Simulation summary

Cl_O in O6Se2Sn (space group P2_1/c) (site 4e at 0.08 0.06 0.74, in the growth that favours it most) was studied in r2SCAN with HSE06 band edges, where its ΔE_f(q = +1) with the Fermi energy at the VBM equals -0.65 eV, its ΔE_f(q = 0) with the Fermi energy at the VBM equals 1.93 eV and its ΔE_f(q = -1) with the Fermi energy at the VBM equals 5.50 eV.